Computed values

CoS2 (cobalt disulphide) in Pa-3 by revPBE+D3 -> unit-cell edge length a 5.404 Å [observed: a = 5.535 Å (pyrite)]